| Compound | Space group | Method | Result |
|---|---|---|---|
| Ag2BeGeS4 | I-4 | DFT (r2SCAN) | thermal-expansion term (dE_g/dT)_TE at room temperature -0.08 meV/K; band gap shift due to zero-point lattice expansion -24 meV; band gap shift at room temperature due to zero-point and thermal lattice expansion -36 meV |
| Zn4SeS3 | P-43m | DFT (r2SCAN) | constant-volume temperature coefficient of the bandgap at room temperature -0.37 meV/K; explicit (electron-phonon) part of the zero-point shift of E<sub>g</sub> -92 meV; vibrational correction to the static bandgap at room temperature without lattice expansion -166 meV |
| monoclinic BiRuS | #14 | DFT (r2SCAN) | rate of change of band-gap energy with temperature at room temperature -0.27 meV/K; zero-point renormalisation (ZPR) of E<sub>g</sub> -53 meV; total bandgap shift (zero-point + thermal) at room temperature -104 meV; E<sub>g</sub>(300 K) − E<sub>g</sub>(0 K) -51 meV; average high-frequency dielectric constant ε<sub>∞</sub> 25.40 |
| monoclinic Ge<sub>2</sub>SeS | #11 | DFT (r2SCAN) | constant-volume temperature coefficient of the bandgap at room temperature -0.25 meV/K; explicit (electron-phonon) part of the zero-point shift of E<sub>g</sub> -60 meV; vibrational correction to the static bandgap at room temperature without lattice expansion -109 meV |
| Li2TaNbO6 | R3 | DFT (r2SCAN) | thermal-expansion term (dE_g/dT)_TE at room temperature -0.09 meV/K; band gap shift due to zero-point lattice expansion -25 meV; band gap shift at room temperature due to zero-point and thermal lattice expansion -39 meV |